hexagonal TaNi₆Cu (space group P6̄m2, hexagonal) by PET-OMat-S (machine-learned potential) → lowest optical phonon frequency at Γ (imaginary shown as negative) 104.0 1/cm
WCo2Ni (space group P4/mmm) by DFT (PBEsol) → lowest optical phonon frequency at Γ (imaginary shown as negative) 138.5 1/cm